Compound & Symmetry & Theory & Result \\
\hline
Al4PAs3 & Pmm2 & PET-OMat-S (machine-learned potential) & unit cell volume 182.7 Å³; number of atoms in the cell 8 \\
intermetallic IrFe$_{5}$ & C2/m & PBEsol & unit cell volume 127.5 Å³; number of atoms in the cell 12; volume per atom 10.62 Å³ \\